Q: What does GW (G0W0@r2SCAN) give for AlIn$_7$Sb$_8$ (F$\bar{4}$3m)?
A: The quasiparticle weight at valence top is 0.75, the quasiparticle weight at conduction bottom is 0.76 and the calculated band gap with spin-orbit coupling is 0.32 eV.

Task: estimate the GW (G0W0@r2SCAN) result for K$_4$V$_2$O$_7$ (tetrapotassium divanadate) (C2/m).
Answer: quasiparticle weight at valence top 0.75 and quasiparticle weight at conduction bottom 0.76

Q: What does GW (G0W0@HSE06) give for Cu$_9$SbAs$_2$S$_{12}$ (I$\bar{4}$2m)?
A: The quasiparticle weight at valence top is 0.72 and the quasiparticle weight at conduction bottom is 0.75.

Task: estimate the GW (G0W0@r2SCAN) result for La$_4$Ca$_3$O$_9$ (R3).
Answer: quasiparticle weight at valence top 0.76 and quasiparticle weight at conduction bottom 0.82

Task: estimate the GW (G0W0@r2SCAN) result for SnPtS (Pca2$_1$).
Answer: quasiparticle weight at valence top 0.78 and quasiparticle weight at conduction bottom 0.78

Task: estimate the GW (G0W0@r2SCAN) result for monoclinic NiP2 (C2/c).
Answer: quasiparticle weight at valence top 0.67 and quasiparticle weight at conduction bottom 0.77

Q: What does GW (G0W0@r2SCAN) give for ZnSrAsF (P4/nmm)?
A: The quasiparticle weight at valence top is 0.78, the quasiparticle weight at conduction bottom is 0.80, the calculated band gap with spin-orbit coupling is 1.76 eV and the calculated least direct gap with spin-orbit coupling is 1.76 eV.

Task: estimate the GW (G0W0@HSE06) result for Cu$_2$ThP$_2$ (P$\bar{3}$m1).
Answer: quasiparticle weight at valence top 0.76 and quasiparticle weight at conduction bottom 0.78